crystal & space group & functional & volume [Å³ per atom] \\
\hline
Cs4 H6 Zn1 & Cm & r2SCAN+rVV10 & 25.4 \\